## Bi$_{2}$CdO$_{4}$ in I4$_{1}$/amd
r2SCAN results
electron density-of-states effective mass: 2.3 m_0
effective density of states in the conduction band at 300 K: 8.9e+19 cm^-3
energy difference between the first and second conduction bands: 0.09 eV
hole eff. mass: 12 m_0
hole DOS effective mass: 16 m_0
300 K effective density of valence-band states N$_{V}$: 1.6e+21 cm^-3

## Ca$_{2}$CuPd$_{3}$ in R-3m, on the lattice of Ca2Pd3Ag
r2SCAN results
avg. NN distance r$_{NN}$: 2.875 Å
average distance from the Cu site to its 6 nearest neighbors: 2.720 Å

## N$_{3}$SrW in P2$_{1}$/c
r2SCAN+rVV10 results
bulk modulus: 87 GPa

## arsenic triselenide (010) [P2$_{1}$/c]/argon(110) [Fm-3m] interface
r2SCAN+rVV10 with HSE06 band edges results
VBO (As$_{2}$Se$_{3}$ − Ar): 5.36 eV
CBO (As$_{2}$Se$_{3}$ − Ar): -3.08 eV